Compound & Symmetry & Method & Remark & Result \\
\hline
Ti$_3$ZnAl & #107 & r2SCAN meta-GGA & the magnetic order is undecided & magnetic moment per formula unit 0.87 μB \\
zinc-blende CdTe & F-43m & r2SCAN meta-GGA & - & magnetic moment per formula unit 0.00 μB \\
Tl$_2$HgSb$_2$Te$_5$ & #156 & r2SCAN+rVV10 & - & total magnetic moment 0.00 μB per formula unit \\
wurtzite-stannite Cu$_2$MgSiS$_4$ & - & r2SCAN meta-GGA & - & net magnetic moment per f.u. 0.00 μ_B \\
Si$_{12}$O$_{23}$ & #1 & r2SCAN meta-GGA & - & net magnetic moment per f.u. 0.00 μ_B \\
NiCoAs2S2 & P21 & r2SCAN meta-GGA & - & magnetic moment per formula unit 1.00 μB \\
Sr$_2$GaTcO$_6$ & #123 & r2SCAN meta-GGA & - & net magnetic moment 2.0 μB per formula unit \\
K$_2$Pd$_3$Te$_4$ & #70 & r2SCAN meta-GGA & - & total spin moment per formula unit 0.00 μB \\
NiFBr & #11 & DFT-LDA & another spin order may be lower & net moment per formula unit 2.00 μB \\
ScCuSi & P-62m & r2SCAN meta-GGA & - & magnetic moment 0.00 μB per formula unit \\
TlSb(AsO$_4$)$_2$ & #147 & r2SCAN meta-GGA & - & total moment μ$_{tot}$ 0.00 μB per formula unit \\
In$_6$TeO$_{12}$ & #148 & HSE06 hybrid DFT & - & net magnetic moment 0.00 μB/formula unit \\
CsGaTiGeO6 & C2 & r2SCAN meta-GGA & - & total magnetic moment 0.00 μB/formula unit \\
CrI$_2$ & #148 & r2SCAN+rVV10 & - & net moment per formula unit 4.00 μB \\
SrZnSbH & #186 & HSE06 hybrid DFT & - & magnetic moment per formula unit 0.00 μB \\
K$_3$TiS$_3$ & #12 & r2SCAN meta-GGA & - & magnetic moment 0.00 μB/formula unit \\
MnSnNP & #156 & LAK & another spin order may be lower & total spin moment per formula unit 2.92 μB \\
MnRh2In & P4/mmm & LAK & - & magnetic moment per formula unit 4.67 μB \\
K$_2$AcPuTe$_4$ & #10 & r2SCAN+rVV10 & - & total spin moment 0.00 μB/formula unit \\
Sr$_2$ZnN$_2$ & #139 & r2SCAN+rVV10 & - & magnetic moment 0.00 μB per formula unit \\
EuGeSb$_2$ & #156 & GGA-PBEsol & another spin order may be lower & magnetic moment 7.68 μB per formula unit \\
NiFe & #141 & DFT-LDA & - & magnetic moment 3.19 μB per formula unit \\
SrP3 & C2/m & r2SCAN meta-GGA & - & net magnetic moment per f.u. 0.00 μ_B \\
Au4CoGa & Cmmm & GGA-PBEsol & another spin order may be lower & net magnetic moment per f.u. 1.30 μ_B \\
Rb$_2$AgBi & #63 & r2SCAN meta-GGA & - & magnetic moment per formula unit 0.00 μB \\
NaTl$_2$TiBr$_6$ & #2 & r2SCAN+U+rVV10 & - & magnetic moment 1.0 μB per formula unit \\
MnIr$_5$ & #65 & r2SCAN meta-GGA & - & net moment per formula unit 2.10 μB \\
HoAgSe2 & P-421m & r2SCAN meta-GGA & 4f moments left out & net moment 0.00 μB/formula unit \\
Nb$_2$CBi$_2$ & #166 & r2SCAN+D4 & - & magnetic moment 0.00 μB per formula unit \\
Y$_7$Ga$_{16}$Sb & #191 & r2SCAN meta-GGA & - & magnetic moment 0.00 μB/formula unit \\
K$_2$NiS$_2$ & #72 & r2SCANh & - & magnetic moment 0.00 μB per formula unit \\
half-Heusler TiPdSn & F-43m & r2SCAN meta-GGA & - & magnetic moment per formula unit 0.00 μB \\